ScY2 (space group #160) | r2SCAN | abs. cross section per particle volume (small sphere in water, 400–700 nm) 20 μm²/μm³ | abs. cross section per particle volume (small sphere in water, 700–1350 nm) 5.2 μm²/μm³
LiIrSe2 (space group P-3m1), on the lattice of LiIrS2 | r2SCAN | lowest Γ-point phonon frequency excluding acoustic modes (imaginary reported as negative) 183.5 cm-1
NpNi2 (space group Fd-3m) | r2SCAN | 6d-projected local density of states at the Fermi level per eV per neptunium atom 0.16 | 5f-projected local density of states at the Fermi level per eV per neptunium atom 0.54 | 3d-projected local density of states at the Fermi level per eV per nickel atom 0.32
C2/m Al2O3(100) on C2/m AlNbO4(001) | r²SCAN+rVV10 with HSE06 band edges | valence band lineup (Al2O3 measured from AlNbO4) 0.126 eV | conduction band lineup (Al2O3 measured from AlNbO4) 1.65 eV
GaPrO3 (space group #62), (001) facet, top layer 2 O, then O, from the bulk band edges | HSE06 (remark: 4f levels left out) | surface IP 7.4 eV
SnZnNi (space group #216), neutral Zn vacancy defect (VZn), under zinc-rich conditions | r2SCAN (remark: ends as Ni on Zn's site beside a vacancy of Ni) | unrelaxed E_form 1.56 eV | ΔM_net 0.0 Bohr magnetons
V2CSe (space group #194) | r2SCAN (remark: The state that began with all its spins parallel has lost its moments, and lies 3.1 meV per spin above this order in r2SCAN, which is far less than parallel spins do in the model. So its spins don't follow the model, and none of these values can be relied on) | Néel temperature T_N 78 K | mean-field ordering temperature 114 K | Curie–Weiss θ -114 K | energy width of the spin-wave spectrum 173 meV
InAuO2 (space group #166), (01-12) facet | r²SCAN+rVV10 | surface IP 5.2 eV
Pd3IrLa2As4 (space group #115), 193Ir Mössbauer spectroscopy | r2SCAN | iridium isomer shift referenced to metallic iridium -0.90 mm/s
Li2CsCl2F (space group #63) | HSE06 | calculated smallest valence-to-conduction band separation at the same k-point 6.83 eV | calculated band-gap energy (incl. SOC) 6.80 eV
Sc(TeO3)F (space group Pnna), F vacancy | r²SCAN with HSE06 band edges (remark: further charges may be stable) | (-/+) CTL above the VBM 3.24 eV | (-/+) CTL below the CBM 1.35 eV
MnCo3Ga2 (space group P-3m1) | r2SCAN | magnetic moment 0.0 μ_B/atom